{"compound": "orthorhombic Pt3GaSi5", "space_group": "Pmn2_1, no. 31", "system": "dilute P dopant", "method": "r2SCAN meta-GGA", "dissolution energy of phosphorus at saturation [eV]": 0.13, "relaxation volume of the P solute [Å^3]": -4.2, "heat of solution at saturation minus that from the element [eV]": 0.69}